DFT results

When trigonal PtFeBiO6 [No. 163] is calculated with r²SCAN+U, the electric field gradient (EFG) Vzz at oxygen nuclei is -13.4 ×10²¹ V/m², the asymmetry parameter of the electric field gradient at O is 0.75, the size of the O NMR quadrupolar coupling CQ is 8.28 MHz and the highest ν_NQR(O) is 2.28 MHz.

We ran r²SCAN+rVV10 on C6H9IO4 [P212121] and found that its electric field gradient (EFG) Vzz at iodine nuclei is 108 ×10²¹ V/m², its asymmetry parameter of the electric field gradient at I is 0.03, its size of the I NMR quadrupolar coupling CQ is 1788 MHz and its highest ν_NQR(I) is 536 MHz.

We ran r2SCAN meta-GGA on tetragonal Ag4RhMg5 [No. 123] and found that its electric field gradient (EFG) Vzz at rhodium nuclei is 2.42 ×10²¹ V/m² and its asymmetry parameter of the electric field gradient at Rh is 0.00.

We ran r2SCAN meta-GGA on trigonal Al6Pd3Co [No. 156] and found that its electric field gradient (EFG) Vzz at cobalt nuclei is -1.31 ×10²¹ V/m², its asymmetry parameter of the electric field gradient at Co is 0.00, its size of the Co NMR quadrupolar coupling CQ is 13.3 MHz and its highest ν_NQR(Co) is 2.86 MHz.

When Cs2PdPoO6 [P-3m1] is calculated with r2SCAN meta-GGA, the electric field gradient (EFG) Vzz at cesium nuclei is 5.89 ×10²¹ V/m², the asymmetry parameter of the electric field gradient at Cs is 0.00, the size of the Cs NMR quadrupolar coupling CQ is 0.488 MHz, the highest ν_NQR(Cs) is 0.105 MHz, the electric field gradient (EFG) Vzz at polonium nuclei is -13.1 ×10²¹ V/m² and the asymmetry parameter of the electric field gradient at Po is 0.00.

When tetragonal CdCuTl2F6 [No. 139] is calculated with r²SCAN+U, the electric field gradient (EFG) Vzz at thallium nuclei is 2.45 ×10²¹ V/m², the asymmetry parameter of the electric field gradient at Tl is 0.00, the electric field gradient (EFG) Vzz at copper nuclei is -24.8 ×10²¹ V/m², the asymmetry parameter of the electric field gradient at Cu is 0.00, the size of the Cu NMR quadrupolar coupling CQ is 132 MHz and the highest ν_NQR(Cu) is 66.0 MHz.

When tetragonal NiMg30CuO32 [No. 123] is calculated with r²SCAN+U, the electric field gradient (EFG) Vzz at copper nuclei is 27.0 ×10²¹ V/m², the asymmetry parameter of the electric field gradient at Cu is 0.00, the size of the Cu NMR quadrupolar coupling CQ is 144 MHz, the highest ν_NQR(Cu) is 71.9 MHz, the electric field gradient (EFG) Vzz at nickel nuclei is 0.107 ×10²¹ V/m² and the asymmetry parameter of the electric field gradient at Ni is 0.00.

We ran r²SCAN+U on orthorhombic PdCuTlF5 [No. 74] and found that its electric field gradient (EFG) Vzz at thallium nuclei is 8.44 ×10²¹ V/m², its asymmetry parameter of the electric field gradient at Tl is 0.70, its electric field gradient (EFG) Vzz at copper nuclei is 29.2 ×10²¹ V/m², its asymmetry parameter of the electric field gradient at Cu is 0.05, its size of the Cu NMR quadrupolar coupling CQ is 156 MHz and its highest ν_NQR(Cu) is 77.8 MHz.

When hexagonal AgPt3B [No. 187] is calculated with r2SCAN meta-GGA, the electric field gradient (EFG) Vzz at silver nuclei is 2.52 ×10²¹ V/m², the asymmetry parameter of the electric field gradient at Ag is 0.02, the electric field gradient (EFG) Vzz at boron nuclei is -0.48 ×10²¹ V/m², the asymmetry parameter of the electric field gradient at B is 0.02, the size of the B NMR quadrupolar coupling CQ is 0.474 MHz and the highest ν_NQR(B) is 0.237 MHz.

We ran r2SCAN meta-GGA on ScPd [Pnma] and found that its electric field gradient (EFG) Vzz at scandium nuclei is 2.88 ×10²¹ V/m², its asymmetry parameter of the electric field gradient at Sc is 0.36, its size of the Sc NMR quadrupolar coupling CQ is 15.3 MHz, its highest ν_NQR(Sc) is 3.24 MHz, its electric field gradient (EFG) Vzz at palladium nuclei is -7.94 ×10²¹ V/m² and its asymmetry parameter of the electric field gradient at Pd is 0.41.

We ran r2SCAN meta-GGA on monoclinic BeAg4F6 [No. 9] and found that its electric field gradient (EFG) Vzz at beryllium nuclei is 0.06 ×10²¹ V/m², its asymmetry parameter of the electric field gradient at Be is 0.76, its size of the Be NMR quadrupolar coupling CQ is 0.077 MHz and its highest ν_NQR(Be) is 0.042 MHz.

When tetragonal Cu2NbZrSi4 [No. 99] is calculated with r2SCAN meta-GGA, the electric field gradient (EFG) Vzz at zirconium nuclei is 1.50 ×10²¹ V/m², the asymmetry parameter of the electric field gradient at Zr is 0.00, the size of the Zr NMR quadrupolar coupling CQ is 6.37 MHz, the highest ν_NQR(Zr) is 1.91 MHz, the electric field gradient (EFG) Vzz at niobium nuclei is -3.15 ×10²¹ V/m² and the asymmetry parameter of the electric field gradient at Nb is 0.00.

When FeF3 [C2/m] is calculated with r²SCAN+U+rVV10, the electric field gradient (EFG) Vzz at iron nuclei is 2.81 ×10²¹ V/m² and the asymmetry parameter of the electric field gradient at Fe is 0.11.

When GdLuS3 [Cmcm] is calculated with r2SCAN meta-GGA, the electric field gradient (EFG) Vzz at gadolinium nuclei is -10.6 ×10²¹ V/m², the asymmetry parameter of the electric field gradient at Gd is 0.93, the size of the Gd NMR quadrupolar coupling CQ is 326 MHz, the highest ν_NQR(Gd) is 185 MHz, the electric field gradient (EFG) Vzz at lutetium nuclei is -7.04 ×10²¹ V/m² and the asymmetry parameter of the electric field gradient at Lu is 0.29.

When monoclinic AgGeF5 [No. 15] is calculated with r2SCAN meta-GGA, the electric field gradient (EFG) Vzz at silver nuclei is -3.22 ×10²¹ V/m², the asymmetry parameter of the electric field gradient at Ag is 0.18, the electric field gradient (EFG) Vzz at germanium nuclei is 15.0 ×10²¹ V/m², the asymmetry parameter of the electric field gradient at Ge is 0.20, the size of the Ge NMR quadrupolar coupling CQ is 70.9 MHz and the highest ν_NQR(Ge) is 11.8 MHz.

We ran r2SCAN meta-GGA on hexagonal V2YB6 [No. 191] and found that its electric field gradient (EFG) Vzz at boron nuclei is -0.75 ×10²¹ V/m², its asymmetry parameter of the electric field gradient at B is 0.58, its size of the B NMR quadrupolar coupling CQ is 0.741 MHz and its highest ν_NQR(B) is 0.391 MHz.

When rhombohedral CaBaTl2I6 [No. 146] is calculated with r²SCAN+rVV10, the electric field gradient (EFG) Vzz at barium nuclei is 2.63 ×10²¹ V/m², the asymmetry parameter of the electric field gradient at Ba is 0.00, the size of the Ba NMR quadrupolar coupling CQ is 15.0 MHz, the highest ν_NQR(Ba) is 7.50 MHz, the electric field gradient (EFG) Vzz at calcium nuclei is 0.116 ×10²¹ V/m² and the asymmetry parameter of the electric field gradient at Ca is 0.00.

When monoclinic NbP2 (niobium diphosphide) [No. 12] is calculated with r2SCAN meta-GGA, the electric field gradient (EFG) Vzz at niobium nuclei is -5.03 ×10²¹ V/m², the asymmetry parameter of the electric field gradient at Nb is 0.74, the size of the Nb NMR quadrupolar coupling CQ is 38.9 MHz and the highest ν_NQR(Nb) is 6.19 MHz.

When orthorhombic Sn3Rh2NiScLa2 [No. 38] is calculated with r2SCAN meta-GGA, the electric field gradient (EFG) Vzz at rhodium nuclei is 15.2 ×10²¹ V/m² and the asymmetry parameter of the electric field gradient at Rh is 0.17.

When tetragonal Ga4Rh2Mg [No. 136] is calculated with r2SCAN meta-GGA, the electric field gradient (EFG) Vzz at magnesium nuclei is 2.84 ×10²¹ V/m², the asymmetry parameter of the electric field gradient at Mg is 0.60, the size of the Mg NMR quadrupolar coupling CQ is 13.7 MHz, the highest ν_NQR(Mg) is 3.87 MHz, the electric field gradient (EFG) Vzz at rhodium nuclei is 4.35 ×10²¹ V/m² and the asymmetry parameter of the electric field gradient at Rh is 0.87.

We ran r²SCAN+rVV10 on Li2PbRuCl8 [P-1] and found that its electric field gradient (EFG) Vzz at lithium nuclei is 0.074 ×10²¹ V/m², its asymmetry parameter of the electric field gradient at Li is 0.87, its size of the Li NMR quadrupolar coupling CQ is 0.071 MHz, its highest ν_NQR(Li) is 0.040 MHz, its electric field gradient (EFG) Vzz at lead nuclei is 25.0 ×10²¹ V/m² and its asymmetry parameter of the electric field gradient at Pb is 0.50.

When Ni3P [Cmcm] is calculated with r2SCAN meta-GGA, the electric field gradient (EFG) Vzz at phosphorus nuclei is 1.42 ×10²¹ V/m² and the asymmetry parameter of the electric field gradient at P is 0.32.

When Na2SnSiS4 [Pmn21] is calculated with r²SCAN+rVV10, the electric field gradient (EFG) Vzz at silicon nuclei is 1.50 ×10²¹ V/m² and the asymmetry parameter of the electric field gradient at Si is 0.47.

When Y3P2Se [P-3m1] is calculated with r2SCAN meta-GGA, the electric field gradient (EFG) Vzz at phosphorus nuclei is 0.51 ×10²¹ V/m², the asymmetry parameter of the electric field gradient at P is 0.00, the electric field gradient (EFG) Vzz at selenium nuclei is -0.06 ×10²¹ V/m² and the asymmetry parameter of the electric field gradient at Se is 0.00.

We ran r²SCAN+rVV10 on monoclinic NbRbOBr2Cl2 [No. 5] and found that its electric field gradient (EFG) Vzz at bromine nuclei is 20.4 ×10²¹ V/m², its asymmetry parameter of the electric field gradient at Br is 0.36, its size of the Br NMR quadrupolar coupling CQ is 152 MHz, its highest ν_NQR(Br) is 77.8 MHz, its electric field gradient (EFG) Vzz at chlorine nuclei is 8.27 ×10²¹ V/m² and its asymmetry parameter of the electric field gradient at Cl is 0.49.

When cubic AlBi12O20 [No. 197] is calculated with r2SCAN meta-GGA, the electric field gradient (EFG) Vzz at bismuth nuclei is -63.7 ×10²¹ V/m², the asymmetry parameter of the electric field gradient at Bi is 0.14, the size of the Bi NMR quadrupolar coupling CQ is 650 MHz, the highest ν_NQR(Bi) is 108 MHz and the electric field gradient (EFG) Vzz at aluminum nuclei is 0.00 ×10²¹ V/m².

When tetragonal Co2Y5Te [No. 140] is calculated with r2SCAN meta-GGA, the electric field gradient (EFG) Vzz at cobalt nuclei is -2.27 ×10²¹ V/m², the asymmetry parameter of the electric field gradient at Co is 0.07, the size of the Co NMR quadrupolar coupling CQ is 23.0 MHz, the highest ν_NQR(Co) is 4.93 MHz, the electric field gradient (EFG) Vzz at tellurium nuclei is 2.02 ×10²¹ V/m² and the asymmetry parameter of the electric field gradient at Te is 0.55.

We ran r²SCAN+U on trigonal Fe2NaK3O8 [No. 164] and found that its electric field gradient (EFG) Vzz at sodium nuclei is -0.36 ×10²¹ V/m², its asymmetry parameter of the electric field gradient at Na is 0.01, its size of the Na NMR quadrupolar coupling CQ is 0.913 MHz, its highest ν_NQR(Na) is 0.456 MHz, its electric field gradient (EFG) Vzz at iron nuclei is 0.76 ×10²¹ V/m² and its asymmetry parameter of the electric field gradient at Fe is 0.03.

We ran r2SCAN meta-GGA on monoclinic AlHf4Sc [No. 12] and found that its electric field gradient (EFG) Vzz at scandium nuclei is -2.26 ×10²¹ V/m², its asymmetry parameter of the electric field gradient at Sc is 0.72, its size of the Sc NMR quadrupolar coupling CQ is 12.0 MHz, its highest ν_NQR(Sc) is 2.43 MHz, its electric field gradient (EFG) Vzz at aluminum nuclei is 0.49 ×10²¹ V/m² and its asymmetry parameter of the electric field gradient at Al is 0.15.

When C13H8Cl2O [C2/c] is calculated with r²SCAN+rVV10, the electric field gradient (EFG) Vzz at oxygen nuclei is -17.9 ×10²¹ V/m², the asymmetry parameter of the electric field gradient at O is 0.24, the size of the O NMR quadrupolar coupling CQ is 11.1 MHz, the highest ν_NQR(O) is 3.30 MHz, the electric field gradient (EFG) Vzz at chlorine nuclei is 34.9 ×10²¹ V/m² and the asymmetry parameter of the electric field gradient at Cl is 0.13.

When Na2LaYS4 [P2/m] is calculated with r2SCAN meta-GGA, the electric field gradient (EFG) Vzz at lanthanum nuclei is 5.37 ×10²¹ V/m², the asymmetry parameter of the electric field gradient at La is 0.47, the size of the La NMR quadrupolar coupling CQ is 26.7 MHz, the highest ν_NQR(La) is 5.60 MHz, the electric field gradient (EFG) Vzz at yttrium nuclei is 2.00 ×10²¹ V/m² and the asymmetry parameter of the electric field gradient at Y is 0.13.

We ran r2SCAN meta-GGA on cubic AlTl2KF6 [No. 225] and found that its electric field gradient (EFG) Vzz at potassium nuclei is 0.00 ×10²¹ V/m², its electric field gradient (EFG) Vzz at thallium nuclei is 0.00 ×10²¹ V/m², its electric field gradient (EFG) Vzz at aluminum nuclei is 0.00 ×10²¹ V/m², its electric field gradient (EFG) Vzz at fluorine nuclei is 4.75 ×10²¹ V/m² and its asymmetry parameter of the electric field gradient at F is 0.00.